Simulation summary

According to r2SCAN+rVV10, tetragonal NaCsSe (P4/nmm) has a hole mass (in the ab plane) of 1.4 m_e and a hole mass (along c) of 3.4 m_e.

At the r2SCAN+U+rVV10 level, trigonal ordered Cs<sub>0.5</sub>Na<sub>0.5</sub>FeI<sub>4</sub> (P-3) shows a hole mass (in the ab plane) of 3.9 m_e and a hole mass (along c) of 4.9 m_e.

According to r2SCAN+rVV10, monoclinic CsSb<sub>2</sub> (C2/m) has a hole mass (along b) of 0.19 m_e, a hole mass (at 8° from a) of 0.40 m_e and a hole mass (at 8° from the normal to the ab plane) of 2.3 m_e.

At the DFT (r2SCAN) level, K2CeUN4 (P2/m) shows a hole mass (at 14° from a) of 0.63 m_e, a hole mass (along b) of 3.3 m_e and a hole mass (at 14° from the normal to the ab plane) of 6.0 m_e.

According to r2SCAN+rVV10, KAmSiS4 (P21) has a hole mass (along b) of 1.4 m_e and a hole mass (along a) of 16 m_e.

According to DFT (r2SCAN), Ba3PuO6 (P21/c) has a hole mass (along b) of 6.5 m_e and a hole mass (along c) of 18 m_e.

According to DFT (r2SCAN), triclinic Cs<sub>2</sub>CuSe<sub>2</sub>O<sub>8</sub> (P-1) has a hole mass (along a) of 9.3 m_e.

At the DFT (r2SCAN) level, scheelite-type LaAsO<sub>4</sub> shows a hole mass (in the ab plane) of 6.2 m_e and a hole mass (along c) of 7.1 m_e.

According to r2SCAN+rVV10, tetragonal RaHI (P4/nmm) has a hole mass (in the ab plane) of 1.4 m_e and a hole mass (along c) of 0.50 m_e.

At the DFT (r2SCAN) level, orthorhombic PbRaSi<sub>2</sub>O<sub>6</sub> (Cmcm) shows a hole mass (along a) of 1.3 m_e and a hole mass (along c) of 12 m_e.

According to DFT (r2SCAN), trigonal V<sub>2</sub>ScCs<sub>3</sub>O<sub>8</sub> (P-3m1) has a hole mass (in the ab plane) of 5.1 m_e and a hole mass (along c) of 3.9 m_e.

According to r2SCAN+rVV10, triclinic C<sub>13</sub>H<sub>13</sub>BrO<sub>4</sub>S (P-1) has a hole mass (at 21° from [10−1]) of 1.8 m_e, a hole mass (at 12° from [101]) of 5.7 m_e and a hole mass (at 3° from the normal to the ac plane) of 27 m_e.